Computed values

BaSrPd3P3 (Immm, No. 71); r²SCAN; orbital-resolved DOS at EF for Ba 5d (eV⁻¹ per Ba atom) 0.19; orbital-resolved DOS at EF for Sr 4d (eV⁻¹ per Sr atom) 0.19; orbital-resolved DOS at EF for Pd 4d (eV⁻¹ per Pd atom) 0.24; orbital-resolved DOS at EF for P 3p (eV⁻¹ per P atom) 0.32
amorphous In43Ga40Zn17 oxide; r2SCAN+rVV10 (remark: a learned potential made the glass); amorphous limit of thermal conductivity (Cahill–Pohl) at 300 K 0.93 W m⁻¹ K⁻¹; Cahill-Pohl lower limit to the thermal conductivity at high T 1.0 W m⁻¹ K⁻¹; vL 5.03 km/s; shear wave velocity 2.54 km/s
Mg2Ga13 (R-3m, No. 166); r²SCAN; absorption cross section per unit volume of a small sphere in water from 400 to 700 nm 7.0 μm²/μm³; absorption cross section per unit volume of a small sphere in water from 700 to 1350 nm 2.5 μm²/μm³
Y6O3N2 (C2/m, No. 12); HSE06; mean atomic volume 15.6 Å^3/atom
C40 MoSi2, -2.4% equibiaxial strain in (10-10); B1WC; calculated min. direct gap 1.131 eV
KAgHfSe2S (P21/m, No. 11); HSE06; calculated energy band gap 1.70 eV
LuAgPb (P-62m, No. 189); r²SCAN; Fermi-level density of states g(EF) in the presence of SOC 0.12 per eV per atom
InF3 (R-3c), holes; HSE06 + spin-orbit coupling; Seebeck coefficient (1e+18 cm⁻³ doping, 600 K) 817 μV K⁻¹; Seebeck coefficient (1e+19 cm⁻³ doping, 600 K) 619 μV K⁻¹; Seebeck coefficient (1e+20 cm⁻³ doping, 600 K) 421 μV K⁻¹; Seebeck coefficient (1e+21 cm⁻³ doping, 600 K) 224 μV K⁻¹